First-principles data

formula  symmetry  theory  electronic density of states at the Fermi level N(E_F) [per eV per atom]
TaAu  No. 129  DFT (r2SCAN)  0.69
Mg2Ni5GeB2  No. 127  DFT (r2SCAN)  0.50
gadolinium disilicide  No. 141  DFT (r2SCAN)  0.46
Y2Ni6B  R-3m  DFT (r2SCAN)  0.37
Zr5Sb3As  No. 193  DFT (r2SCAN)  0.64
Hf2AgIn  No. 123  DFT (r2SCAN)  0.70
NbIr4Zn3  P4/mmm  DFT (r2SCAN)  0.21
Ag4GeTe4  No. 63  r2SCAN+rVV10  0.054
NbPd3Al2  No. 123  DFT (r2SCAN)  0.60
Y5Ga2Bi  No. 140  DFT (r2SCAN)  0.71
Ti2Ir3Al2  No. 166  DFT (r2SCAN)  0.40
ThPS  No. 129  DFT (r2SCAN)  0.31
BaAu2Zn5  No. 71  DFT (r2SCAN)  0.42
Cr2NiIr9  No. 123  DFT (r2SCAN)  0.82